HgCdTe2 (space group R3m)
functional: PET-OMat-S+D3(BJ) (machine-learned potential)
unit cell volume (hexagonal axes, 12 atoms): 419.6 Å³
volume per atom: 34.97 Å³

galena (PbS)
functional: LDA
unit cell volume (Z = 4): 195.8 Å³

W₃NbS₄Te₄ (space group P3m1)
functional: r2SCAN+D3(BJ)
unit cell volume (12 atoms): 259.8 Å³

W₃Mo (space group R3̄m)
functional: PET-OMat-S (machine-learned potential)
unit cell volume (hexagonal axes): 192.9 Å³
number of atoms in the cell: 12

YNiGe₃ (space group Cmmm)
functional: r2SCAN
unit cell volume (Z = 4): 358.0 Å³

BaCa₂Cl₆ (space group P3̄1m)
functional: r2SCAN
unit cell volume (9 atoms): 285.4 Å³

ThSi₂ (space group P6/mmm)
functional: AM05
unit cell volume: 59.43 Å³
number of formula units Z: 1
volume per atom: 19.81 Å³

W₃Zn₂CdAl₆ (space group Fmmm)
functional: r2SCAN
unit cell volume: 727.1 Å³
number of formula units Z: 4

Li4(CN2)S (space group P4/mmm)
functional: r2SCAN+rVV10
unit cell volume (Z = 1): 104.8 Å³

Se (space group P3₁21)
functional: PET-OMAD-S+D3(BJ) (machine-learned potential)
unit cell volume: 67.21 Å³
number of atoms in the cell: 3

YScIn (space group P6₃/mmc)
functional: r2SCAN+rVV10
unit cell volume: 153.4 Å³
number of atoms in the cell: 6

Pr₂Pd₂Cd (space group P4/mbm)
functional: r2SCAN
unit cell volume: 241.0 Å³
number of formula units Z: 2
volume per atom: 24.10 Å³

PtCuNi (space group F4̄3m)
functional: PBEsol
unit cell volume: 170.4 Å³
number of atoms in the cell: 12

MgZnGeSiAs4 (space group I-4)
functional: MACE-MPA-0 (machine-learned potential)
unit cell volume: 381.9 Å³
number of formula units Z: 2

BaInHO2 (space group P4/mmm)
functional: r2SCAN
unit cell volume: 72.40 Å³
number of formula units Z: 1

Sr₃HfTi₂O₉ (space group P3̄m1)
functional: r2SCAN
unit cell volume (Z = 1): 188.7 Å³

CsRhSe₂ (space group R3̄m)
functional: PBEsol
unit cell volume (hexagonal axes): 294.4 Å³
number of atoms in the cell: 12
volume per atom: 24.54 Å³

PbCu₂HgTeS₃ (space group Cm)
functional: r2SCAN
unit cell volume (Z = 2): 388.0 Å³

ZrHfInC (space group P-6m2)
functional: PET-OMat-S (machine-learned potential)
unit cell volume (8 atoms): 145.2 Å³
volume per atom: 18.15 Å³

Zr₂PdAl₂ (space group P4/mbm)
functional: r2SCAN
unit cell volume (Z = 2): 184.5 Å³

Sc2S2Te (space group Immm)
functional: PET-MAD-S 1.6 (machine-learned potential)
unit cell volume: 253.7 Å³
number of atoms in the cell: 10
volume per atom: 25.37 Å³

CH₂As₄ (space group Pm)
functional: rVV10
unit cell volume (7 atoms): 126.4 Å³

ZrGe₃O₈ (space group C222)
functional: PBE
unit cell volume (24 atoms): 288.0 Å³

K₂CdSnO₄ (space group I4̄)
functional: vdW-DF3-opt2
unit cell volume (Z = 2): 285.7 Å³

Zn₃InAlSe₅S (space group R3)
functional: optB88-vdW
unit cell volume (hexagonal axes, Z = 3): 820.0 Å³

Hf₃AlN (space group Cmcm)
functional: PBE
unit cell volume: 335.9 Å³
number of formula units Z: 4
volume per atom: 16.79 Å³

CaHgSn (space group P6₃mc)
functional: r2SCAN+rVV10
unit cell volume (6 atoms): 154.9 Å³
volume per atom: 25.82 Å³

Al₂(CN₂)₃ (space group R3̄c)
functional: r2SCAN
unit cell volume (hexagonal axes, Z = 6): 700.9 Å³
volume per atom: 10.62 Å³

Zr2TiS4Se2 (space group P3m1)
functional: rev-vdW-DF2
unit cell volume: 198.8 Å³
number of formula units Z: 1

TlCoTiF₇ (space group Cmcm)
functional: PBE+U
unit cell volume: 558.0 Å³
number of atoms in the cell: 40
volume per atom: 13.95 Å³

C₁₂H₁₄BiBr₅N₂ (space group P2₁)
functional: r2SCAN+rVV10
unit cell volume (Z = 2): 943.2 Å³

MnP-type RuP
functional: PET-MAD-S 1.6 (machine-learned potential)
unit cell volume (8 atoms): 108.6 Å³
volume per atom: 13.58 Å³